Task: estimate the r2SCAN+rVV10 result for the 237Np Mössbauer spectrum of NpAuKTe3 (Cmcm, No. 63).
Answer: isomer shift at Np nuclei (NpAl2 standard) 10 mm/s

Task: estimate the r2SCAN result for the 237Np Mössbauer spectrum of NpScO4 (Cmmm, No. 65).
Answer: isomer shift at Np nuclei (NpAl2 standard) -36 mm/s

Task: estimate the r2SCAN result for the 237Np Mössbauer spectrum of Fr2NpF6 (P-3m1).
Answer: isomer shift at Np nuclei (NpAl2 standard) -7 mm/s

Task: estimate the r2SCAN result for the 237Np Mössbauer spectrum of NpBrCl2 (Cc, No. 9).
Answer: isomer shift at Np nuclei (NpAl2 standard) 30 mm/s

Task: estimate the r2SCAN result for the 237Np Mössbauer spectrum of Fe2NpSi2 (I4/mmm, No. 139).
Answer: isomer shift at Np nuclei (NpAl2 standard) 7 mm/s